Simulation summary

KBaBi2O6 (Fm-3m) was studied in r2SCAN+rVV10, where its crystallographic density Dx equals 7.44 g cm⁻³, its decomposition energy (negative if stable) equals -9 meV/atom, its cohesion energy equals 4.26 eV/atom and its electronic density of states at the Fermi level N(EF) equals 0.07 per eV per atom.
CoSi2 on F-terminated diamond(110) was studied in r2SCAN with HSE06 band edges (remark: this method failed its lab check), where its electron injection barrier equals 0.41 eV and its hole injection barrier equals 4.89 eV.
The (100) facet of tetragonal CuIn₂AsS₂ (#119) (4.1 Å slab) was studied in HSE06, where its calculated smallest direct gap equals 1.768 eV.
tetragonal SrRhGa₃ (#107) was studied in PBEsol, where its B0 equals 74 GPa.
Within r2SCAN, trigonal SrGaSiH (#156) (+2.4% (10-10) biaxial strain) is found to have a calculated smallest direct gap of 1.306 eV.
Within r2SCAN, the (201) surface of Ca3V2O8 (C2/m) (ending in O over 2 O) is found to have an occupied surface-state energy relative to the VBM of 0.22 eV and a directionally averaged tensile surface stress of 0.8 N/m.
monoclinic FrCu₂ICl₂ (#11) was studied in r2SCAN+rVV10, where its effective mass of electrons equals 0.36 m_e.
tetragonal AlInP₂(112) [zincblende (110)] deposited on tetragonal Ga₂AsP(100) [zincblende (110)], coincidence cell 3 was studied in r2SCAN+rVV10 (remark: not checked against measurements), where its hole barrier from the film into the substrate equals -0.38 eV and its electron barrier from the substrate into the film equals 0.04 eV.